With r2SCAN, we obtain for tetragonal SnLaCa2O (P4/mmm, no. 123) an E above hull of 82 meV per atom, an E_coh per atom of 4.53 eV atom⁻¹, a total DOS at the Fermi energy of 0.58 per eV per atom, an unenhanced Sommerfeld coefficient γ of 6.90 mJ/(mol K²), a D_calc of 4.94 g/cm³ and a spin-orbit-corrected formation energy per atom of -1.688 eV atom⁻¹.

Calculations on hexagonal Ti4GaN3 (P63/mmc, no. 194) with r2SCAN, harmonic, at constant volume yield a molar heat capacity at constant volume at 298 K (harmonic, r²SCAN) of 151.2 J/(mol K).

With r2SCAN, we obtain for YSc2Ni4Si4 (Immm) an E above hull of 23 meV per atom, an E_coh per atom of 5.37 eV atom⁻¹, a total DOS at the Fermi energy of 0.38 per eV per atom, an unenhanced Sommerfeld coefficient γ of 9.8 mJ/(mol K²) and a D_calc of 5.43 g/cm³.

Calculations on hexagonal InMgY (P-62m, no. 189) with r2SCAN, harmonic yield a ratio of upper to lower edge energy of the lowest-energy phonon gap with the r2SCAN meta-GGA (taken as 1 if gapless) of 1.2, a zero-point vibrational energy (ZPVE) from the r2SCAN meta-GGA of 27.2 meV per atom and a DFT (r2SCAN) vibrational entropy at T = 298 K of 110.1 J/(mol K).

With r2SCAN, we obtain for monoclinic In5Zn2La5 (C2/m, no. 12) an E above hull of 59 meV per atom, an E_coh per atom of 3.45 eV atom⁻¹, a total DOS at the Fermi energy of 0.45 per eV per atom, an unenhanced Sommerfeld coefficient γ of 12.8 mJ/(mol K²) and a D_calc of 6.84 g/cm³.

Calculations on monoclinic IrSi3As3 (Cm, no. 8) with r2SCAN, harmonic yield a ratio of upper to lower edge energy of the lowest-energy phonon gap with the r2SCAN meta-GGA (taken as 1 if gapless) of 1.42, a zero-point vibrational energy (ZPVE) from the r2SCAN meta-GGA of 48.1 meV per atom and a DFT (r2SCAN) vibrational entropy at T = 298 K of 172.2 J/(mol K).

With PBEsol+DMFT, we obtain for monoclinic Ni3PtCo4 (C2/m, no. 12) (under biaxial strain of -1.5% in the (100) plane) a γ of 124.08 mJ/(mol K²).

Calculations on trigonal RuCrMo2N4 (P3m1, no. 156) (P3m1 ordering, 4% unlike pairs) with PBEsol+DMFT yield a γ of 20.080 mJ/(mol K²).

Calculations on orthorhombic VNa5O5 (Pbcm, no. 57) with r2SCAN, harmonic yield a ratio of upper to lower edge energy of the lowest-energy phonon gap with the r2SCAN meta-GGA (taken as 1 if gapless) of 1.11, a zero-point vibrational energy (ZPVE) from the r2SCAN meta-GGA of 57.0 meV per atom and a DFT (r2SCAN) vibrational entropy at T = 298 K of 255 J/(mol K).

With r2SCAN, we obtain for tetragonal Cu2MgSc2 (P4/mbm, no. 127) an E above hull of 0.0 meV per atom, an E_coh per atom of 3.74 eV atom⁻¹, a total DOS at the Fermi energy of 1.01 per eV per atom, an unenhanced Sommerfeld coefficient γ of 11.85 mJ/(mol K²) and a D_calc of 4.40 g/cm³.

With r2SCAN, we obtain for hexagonal Sn6Nb6Zr (P6/mmm, no. 191) an E above hull of 0.0 meV per atom, an E_coh per atom of 5.20 eV atom⁻¹, a total DOS at the Fermi energy of 0.39 per eV per atom, an unenhanced Sommerfeld coefficient γ of 11.8 mJ/(mol K²), a D_calc of 8.27 g/cm³ and a spin-orbit-corrected formation energy per atom of -0.290 eV atom⁻¹.

With r2SCAN, we obtain for tetragonal Au6CuMg (P4/mmm, no. 123) an E above hull of 19 meV per atom, an E_coh per atom of 3.47 eV atom⁻¹, a total DOS at the Fermi energy of 0.30 per eV per atom, an unenhanced Sommerfeld coefficient γ of 5.60 mJ/(mol K²), a D_calc of 15.8 g/cm³ and a spin-orbit-corrected formation energy per atom of -0.216 eV atom⁻¹.

Calculations on VPtS2Se2 (P3m1) with PBEsol+DMFT yield a γ of 34.104 mJ/(mol K²).

With r2SCAN+rVV10, we obtain for monoclinic Ta4Co2Se13 (C2/m, no. 12) an E above hull of 50 meV per atom, an E_coh per atom of 4.81 eV atom⁻¹, a total DOS at the Fermi energy of 0.08 per eV per atom, an unenhanced Sommerfeld coefficient γ of 3.8 mJ/(mol K²), a D_calc of 7.46 g/cm³ and a spin-orbit-corrected formation energy per atom of -0.679 eV atom⁻¹.

Calculations on triclinic SnAg2KCl8 (P-1, no. 2) with r2SCAN+rVV10 yield an E above hull of 72 meV per atom, an E_coh per atom of 2.88 eV atom⁻¹, a total DOS at the Fermi energy of 0.15 per eV per atom, an unenhanced Sommerfeld coefficient γ of 4.2 mJ/(mol K²), a D_calc of 3.55 g/cm³ and a spin-orbit-corrected formation energy per atom of -1.113 eV atom⁻¹.

With r2SCAN, we obtain for orthorhombic Pd3Rb2S4 (Fddd, no. 70) a constant-volume heat capacity at 50 K of 80.1 J/(mol K), a constant-volume heat capacity at 100 K of 137.7 J/(mol K), a constant-volume heat capacity at 200 K of 191.7 J/(mol K), a constant-volume heat capacity at 298 K of 207.9 J/(mol K), a constant-volume heat capacity at 600 K of 220.5 J/(mol K) and a constant-volume heat capacity at 1000 K of 223.2 J/(mol K).